First-principles data

BaPuN2 (space group P63/mmc) | DFT (r2SCAN) | energy above hull: 0.0 meV/atom | cohesive energy: 4.91 eV/atom | states at Fermi level: 0.03 per eV per atom | unenhanced Sommerfeld coefficient: 0.28 mJ/(mol K²) | density: 9.54 g/cm³ | formation energy with spin-orbit coupling: -1.239 eV/atom
YCu8Ag3 (space group #160) | DFT (r2SCAN) | energy above hull: 50 meV/atom | cohesive energy: 3.72 eV/atom | states at Fermi level: 0.37 per eV per atom | unenhanced Sommerfeld coefficient: 10.4 mJ/(mol K²) | density: 8.95 g/cm³
La2IrAgZn (space group P21/m) | DFT (r2SCAN) | energy above hull: 35 meV/atom | cohesive energy: 4.39 eV/atom | states at Fermi level: 0.59 per eV per atom | unenhanced Sommerfeld coefficient: 7.00 mJ/(mol K²) | density: 8.63 g/cm³ | formation energy with spin-orbit coupling: -0.510 eV/atom
MnPt7Sb2 (space group #139) | DFT (r2SCAN) | energy above hull: 12 meV/atom | cohesive energy: 5.21 eV/atom | states at Fermi level: 0.44 per eV per atom | unenhanced Sommerfeld coefficient: 10.3 mJ/(mol K²) | density: 15.7 g/cm³ | formation energy with spin-orbit coupling: -0.364 eV/atom
Sr6Pd2Au (space group P-31m) | DFT (r2SCAN) | energy above hull: 24 meV/atom | cohesive energy: 2.97 eV/atom | states at Fermi level: 0.58 per eV per atom | unenhanced Sommerfeld coefficient: 12.24 mJ/(mol K²) | density: 4.37 g/cm³ | formation energy with spin-orbit coupling: -0.478 eV/atom
Ca2TaPt4Ge3 (space group #115) | DFT (r2SCAN) | energy above hull: 67 meV/atom | cohesive energy: 5.45 eV/atom | states at Fermi level: 0.64 per eV per atom | unenhanced Sommerfeld coefficient: 15.0 mJ/(mol K²) | density: 11.1 g/cm³ | formation energy with spin-orbit coupling: -0.786 eV/atom
Pt2Zn11 (space group #217) | DFT (r2SCAN) | energy above hull: 0.0 meV/atom | cohesive energy: 2.42 eV/atom | states at Fermi level: 0.11 per eV per atom | unenhanced Sommerfeld coefficient: 3.4 mJ/(mol K²) | density: 10.01 g/cm³ | formation energy with spin-orbit coupling: -0.297 eV/atom
Y2AgAl (space group #51) | DFT (r2SCAN) | energy above hull: 11 meV/atom | cohesive energy: 4.07 eV/atom | states at Fermi level: 0.54 per eV per atom | unenhanced Sommerfeld coefficient: 5.08 mJ/(mol K²) | density: 5.48 g/cm³
TiMo3B4 (space group #38) | DFT (r2SCAN) | energy above hull: 5 meV/atom | cohesive energy: 6.48 eV/atom | states at Fermi level: 0.45 per eV per atom | unenhanced Sommerfeld coefficient: 8.56 mJ/(mol K²) | density: 7.67 g/cm³
Y2MnNi2 (space group #71) | DFT (r2SCAN) | energy above hull: 8 meV/atom | cohesive energy: 4.46 eV/atom | states at Fermi level: 0.78 per eV per atom | unenhanced Sommerfeld coefficient: 9.20 mJ/(mol K²) | density: 6.17 g/cm³
Ba6BiSe4 (space group Cmcm) | r2SCAN+rVV10 | energy above hull: 32 meV/atom | cohesive energy: 4.42 eV/atom | states at Fermi level: 0.12 per eV per atom | unenhanced Sommerfeld coefficient: 3.0 mJ/(mol K²) | density: 5.17 g/cm³ | formation energy with spin-orbit coupling: -1.987 eV/atom
Y2AgAu3Al4 (space group P-4m2) | DFT (r2SCAN) | energy above hull: 0.0 meV/atom | cohesive energy: 4.28 eV/atom | states at Fermi level: 0.41 per eV per atom | unenhanced Sommerfeld coefficient: 9.6 mJ/(mol K²) | density: 8.39 g/cm³ | formation energy with spin-orbit coupling: -0.732 eV/atom
HfTi2Mn (space group Immm) | DFT (r2SCAN) | energy above hull: 21 meV/atom | cohesive energy: 4.80 eV/atom | states at Fermi level: 0.61 per eV per atom | unenhanced Sommerfeld coefficient: 5.72 mJ/(mol K²) | density: 8.31 g/cm³ | formation energy with spin-orbit coupling: -0.063 eV/atom
LaAg4Al (space group Cmmm) | DFT (r2SCAN) | energy above hull: 7 meV/atom | cohesive energy: 3.44 eV/atom | states at Fermi level: 0.44 per eV per atom | unenhanced Sommerfeld coefficient: 6.18 mJ/(mol K²) | density: 8.01 g/cm³
Y6RhSn2 (space group #189) | DFT (r2SCAN) | energy above hull: 50 meV/atom | cohesive energy: 4.77 eV/atom | states at Fermi level: 0.73 per eV per atom | unenhanced Sommerfeld coefficient: 15.48 mJ/(mol K²) | density: 5.81 g/cm³ | formation energy with spin-orbit coupling: -0.693 eV/atom
Mn2FeNi9 (space group #123) | DFT (r2SCAN) | energy above hull: 0.0 meV/atom | cohesive energy: 4.60 eV/atom | states at Fermi level: 0.41 per eV per atom | unenhanced Sommerfeld coefficient: 11.8 mJ/(mol K²) | density: 8.69 g/cm³
Bi3TeSe6 (space group #11) | r2SCAN+rVV10 | energy above hull: 69 meV/atom | cohesive energy: 2.90 eV/atom | states at Fermi level: 0.05 per eV per atom | unenhanced Sommerfeld coefficient: 1.2 mJ/(mol K²) | density: 6.72 g/cm³ | formation energy with spin-orbit coupling: -0.187 eV/atom
Ba3LaAg4 (space group Pm) | DFT (r2SCAN) | energy above hull: 37 meV/atom | cohesive energy: 2.92 eV/atom | states at Fermi level: 0.87 per eV per atom | unenhanced Sommerfeld coefficient: 16.48 mJ/(mol K²) | density: 6.01 g/cm³
ScNi2Pd (space group #123) | DFT (r2SCAN) | energy above hull: 54 meV/atom | cohesive energy: 4.86 eV/atom | states at Fermi level: 0.79 per eV per atom | unenhanced Sommerfeld coefficient: 7.44 mJ/(mol K²) | density: 8.24 g/cm³
CaNiRh2Ga4 (space group #166) | DFT (r2SCAN) | energy above hull: 69 meV/atom | cohesive energy: 4.20 eV/atom | states at Fermi level: 0.49 per eV per atom | unenhanced Sommerfeld coefficient: 9.28 mJ/(mol K²) | density: 7.32 g/cm³
Sr2Au2Ge (space group #12) | DFT (r2SCAN) | energy above hull: 41 meV/atom | cohesive energy: 3.60 eV/atom | states at Fermi level: 0.43 per eV per atom | unenhanced Sommerfeld coefficient: 5.05 mJ/(mol K²) | density: 7.78 g/cm³ | formation energy with spin-orbit coupling: -0.745 eV/atom
LaThSe2 (space group #166) | r2SCAN+rVV10 | energy above hull: 14 meV/atom | cohesive energy: 5.99 eV/atom | states at Fermi level: 0.66 per eV per atom | unenhanced Sommerfeld coefficient: 6.24 mJ/(mol K²) | density: 8.15 g/cm³ | formation energy with spin-orbit coupling: -1.989 eV/atom
Sr3Ni2PuO9 (space group #164) | r2SCAN+U | energy above hull: 28 meV/atom | states at Fermi level: 0.14 per eV per atom | unenhanced Sommerfeld coefficient: 4.8 mJ/(mol K²) | density: 6.70 g/cm³ | formation energy with spin-orbit coupling: -2.489 eV/atom
Ag5Zn6 (space group #71) | DFT (r2SCAN) | energy above hull: 49 meV/atom | cohesive energy: 2.11 eV/atom | states at Fermi level: 0.25 per eV per atom | unenhanced Sommerfeld coefficient: 6.6 mJ/(mol K²) | density: 8.81 g/cm³